Simulation summary

Formula, Space group, Method, Result
Ba3LaRhO6, R-3c, r2SCAN meta-GGA, mean Bader charge (Ba) 1.53 e; mean Bader charge (La) 1.98 e; mean Bader charge (Rh) 1.18 e; mean Bader charge (O) -1.29 e
Ca2Mn2Ge2N, C2/m, r2SCAN meta-GGA, mean Bader charge (Ca) 1.40 e; mean Bader charge (Mn) 0.61 e; mean Bader charge (Ge) -1.15 e; mean Bader charge (N) -1.71 e